Calculated properties

Zn₂InCrS₅ (space group P3m1)
functional: r2SCAN+rVV10
unit cell volume (Z = 8): 1424 Å³

beta-SnSe (space group Cmcm)
functional: r2SCAN+rVV10
volume of the conventional unit cell (8 atoms): 211.6 Å³

Fe₂Tl (space group Cmmm)
functional: PET-OMat-S (machine-learned potential)
remark: not the ground state
unit cell volume: 94.39 Å³
number of formula units Z: 2

alpha-CdSO4 (space group Pmn21)
functional: PBE
unit-cell volume: 156.9 Å³
number of formula units Z: 2
volume per atom: 13.07 Å³